First-principles data

DFT-PBEsol predicts that YTi$_2$Co$_2$ (I4/mmm) has a volume of the conventional unit cell of 163.2 Å³ and a number of atoms in the cell of 10.
DFT-r2SCAN predicts that RaZrN$_2$ (P4/nmm) has a volume of the conventional unit cell (8 atoms) of 152.7 Å³ and a volume per atom of 19.09 Å³.